r²SCAN gives CoGa2Se4 [I-4] (remark: without LO-TO splitting) a top optical phonon of 250 cm-1.
r2SCAN+rVV10 predicts that Co5RhTe12 [C2/m] has an electrons per atom (filled shells, Te 5p) of 4.1 and a band centre from the Fermi level (filled shells, Te 5p) of -3.23 eV.
HSE predicts that C12H16N6Zn [Fddd] has a calculated band gap of 4.12 eV.
r2SCAN+rVV10 predicts that Cl6Cs2LaRb [C2/m] has an electron density of states mass of 31 m_e, an effective density of conduction states at 300 K of 4.4e+21 per cm³, a distance to the next conduction band of 0.07 eV, a hole mass of 6.7 m_e, a hole density of states mass of 6.0 m_e and an effective density of valence states at 300 K of 3.6e+20 per cm³.